Simulation summary

Crystal, Symmetry, System, Theory, Remark, Result
F5Sb, C2/c, free carriers (electrons), r2SCAN + spin-orbit coupling, -, thermopower S with 1e+18 carriers/cm³ at 600 K -562 μV/K; thermopower S with 1e+19 carriers/cm³ at 600 K -365 μV/K; thermopower S with 1e+20 carriers/cm³ at 600 K -179 μV/K; thermopower S with 1e+21 carriers/cm³ at 600 K -56 μV/K
Ag2SSnTe2, Cmc21, free carriers (electrons), HSE06 + spin-orbit coupling, -, thermopower S with 1e+18 carriers/cm³ at 600 K -306 μV/K; thermopower S with 1e+19 carriers/cm³ at 600 K -142 μV/K; thermopower S with 1e+20 carriers/cm³ at 600 K -83 μV/K
CsI, Fm-3m, valence-band holes, r2SCAN + spin-orbit coupling, -, thermopower S with 1e+18 carriers/cm³ at 600 K 776 μV/K; thermopower S with 1e+19 carriers/cm³ at 600 K 578 μV/K; thermopower S with 1e+20 carriers/cm³ at 600 K 381 μV/K; thermopower S with 1e+21 carriers/cm³ at 600 K 190 μV/K
ThB6, Pm-3m, electrons, r2SCAN + spin-orbit coupling, "The undoped crystal's own electrons and holes change the coefficient by 10 μV/K or more up to 10²¹ per cm³ at 300 K, up to 10²¹ at 600 K and up to 10²¹ at 900 K, and the second set's often at heavier doping and lower temperature too. Those values hang on the overlap, and on giving electrons and holes the same relaxation time. r2SCAN can close a real gap", thermopower S with 1e+18 carriers/cm³ at 600 K -2 μV/K; thermopower S with 1e+19 carriers/cm³ at 600 K -2 μV/K; thermopower S with 1e+20 carriers/cm³ at 600 K -2 μV/K; thermopower S with 1e+21 carriers/cm³ at 600 K -1 μV/K
YNiSb, F-43m, electrons, r2SCAN + spin-orbit coupling, "The undoped crystal's own electrons and holes change the coefficient by 10 μV/K or more up to 10¹⁹ per cm³ at 600 K and up to 10²⁰ at 900 K, and the second set's often at heavier doping and lower temperature too. Those values, of which some even have their sign reversed, hang on the gap, and on giving electrons and holes the same relaxation time. HSE06 gives these bands a gap of 0.39 eV", thermopower S with 1e+18 carriers/cm³ at 600 K -6 μV/K; thermopower S with 1e+19 carriers/cm³ at 600 K -343 μV/K; thermopower S with 1e+20 carriers/cm³ at 600 K -294 μV/K; thermopower S with 1e+21 carriers/cm³ at 600 K -113 μV/K
ILuO, P4/nmm, valence-band holes, r2SCAN + spin-orbit coupling, -, thermopower S with 1e+18 carriers/cm³ at 600 K 749 μV/K; thermopower S with 1e+19 carriers/cm³ at 600 K 551 μV/K; thermopower S with 1e+20 carriers/cm³ at 600 K 356 μV/K; thermopower S with 1e+21 carriers/cm³ at 600 K 168 μV/K
beta-NaFeO2-type MgN2Si, -, valence-band holes, r2SCAN + spin-orbit coupling, -, thermopower S with 1e+18 carriers/cm³ at 600 K 740 μV/K; thermopower S with 1e+19 carriers/cm³ at 600 K 542 μV/K; thermopower S with 1e+20 carriers/cm³ at 600 K 345 μV/K; thermopower S with 1e+21 carriers/cm³ at 600 K 162 μV/K
Se2TbTl, R-3m, free carriers (electrons), HSE06 hybrid DFT, -, thermopower S with 1e+18 carriers/cm³ at 600 K -711 μV/K; thermopower S with 1e+19 carriers/cm³ at 600 K -512 μV/K; thermopower S with 1e+20 carriers/cm³ at 600 K -316 μV/K; thermopower S with 1e+21 carriers/cm³ at 600 K -136 μV/K
F5GaGe, Immm, valence-band holes, r2SCAN + spin-orbit coupling, -, thermopower S with 1e+18 carriers/cm³ at 600 K 748 μV/K; thermopower S with 1e+19 carriers/cm³ at 600 K 550 μV/K; thermopower S with 1e+20 carriers/cm³ at 600 K 352 μV/K; thermopower S with 1e+21 carriers/cm³ at 600 K 163 μV/K
ordered Mg0.25Hg0.75Se, I-42m, valence-band holes, HSE06 + spin-orbit coupling, -, thermopower S with 1e+18 carriers/cm³ at 600 K 605 μV/K; thermopower S with 1e+19 carriers/cm³ at 600 K 411 μV/K; thermopower S with 1e+20 carriers/cm³ at 600 K 224 μV/K; thermopower S with 1e+21 carriers/cm³ at 600 K 92 μV/K
FLiO3S, C2/m, free carriers (electrons), r2SCAN + spin-orbit coupling, -, thermopower S with 1e+18 carriers/cm³ at 600 K -528 μV/K; thermopower S with 1e+19 carriers/cm³ at 600 K -331 μV/K; thermopower S with 1e+20 carriers/cm³ at 600 K -150 μV/K
Ba2O3Zn, C2/c, free carriers (electrons), r2SCAN + spin-orbit coupling, -, thermopower S with 1e+18 carriers/cm³ at 600 K -472 μV/K; thermopower S with 1e+19 carriers/cm³ at 600 K -277 μV/K; thermopower S with 1e+20 carriers/cm³ at 600 K -110 μV/K
In2Pt3, P63/mmc, valence-band holes, r2SCAN + spin-orbit coupling, "The undoped crystal's own electrons and holes change the coefficient by 10 μV/K or more up to 10²¹ per cm³ at 300 K, up to 10²¹ at 600 K and up to 10²¹ at 900 K, and the second set's often at heavier doping and lower temperature too. Those values, of which some even have their sign reversed, hang on the overlap, and on giving electrons and holes the same relaxation time", thermopower S with 1e+18 carriers/cm³ at 600 K 0 μV/K; thermopower S with 1e+19 carriers/cm³ at 600 K 0 μV/K; thermopower S with 1e+20 carriers/cm³ at 600 K 3 μV/K; thermopower S with 1e+21 carriers/cm³ at 600 K 18 μV/K
BaTeS3, Pnma, electrons, HSE06 + spin-orbit coupling, -, thermopower S with 1e+18 carriers/cm³ at 600 K -667 μV/K; thermopower S with 1e+19 carriers/cm³ at 600 K -469 μV/K; thermopower S with 1e+20 carriers/cm³ at 600 K -272 μV/K; thermopower S with 1e+21 carriers/cm³ at 600 K -94 μV/K
O4PTm, I41/amd, valence-band holes, HSE06 hybrid DFT, -, thermopower S with 1e+18 carriers/cm³ at 600 K 800 μV/K; thermopower S with 1e+19 carriers/cm³ at 600 K 602 μV/K; thermopower S with 1e+20 carriers/cm³ at 600 K 406 μV/K; thermopower S with 1e+21 carriers/cm³ at 600 K 228 μV/K
BeMgTe2, I-42d, free carriers (electrons), r2SCAN + spin-orbit coupling, -, thermopower S with 1e+18 carriers/cm³ at 600 K -467 μV/K; thermopower S with 1e+19 carriers/cm³ at 600 K -273 μV/K; thermopower S with 1e+20 carriers/cm³ at 600 K -120 μV/K